Simulation summary

Ag2SnS2Te (Cmc21) by DFT-HSE06 => a-axis length 12.52 Å, lattice constant b 7.431 Å, unit-cell edge length c 7.116 Å, mass per unit volume 5.279 g/cm3, mean nearest-neighbour (NN) spacing 2.509 Å, smallest interatomic separation 2.380 Å
Sn₂Nb₃ (No. 127) by DFT-r2SCAN => a-axis length 7.315 Å, unit-cell edge length c 3.704 Å, mass per unit volume 8.649 g/cm3, mean nearest-neighbour (NN) spacing 2.776 Å
ScRhZn4 (F-43m), Nb substituting for Sc, 1 in 4 by DFT-r2SCAN => a-axis length 7.002 Å, average distance from the dopant site to its 16 nearest neighbors 2.920 Å, relative change in mean atomic volume -0.234 %
CdZnCsBO₃Cl₂ (No. 146), at 1 GPa by DFT-HSE06 => a-axis length 5.134 Å, unit-cell edge length c 28.83 Å, mass per unit volume 3.334 g/cm3, mean nearest-neighbour (NN) spacing 1.969 Å, shortest center-to-vertex distance in the Cl coordination polyhedron 2.258 Å, distance from Cl to its farthest first-shell neighbor 2.447 Å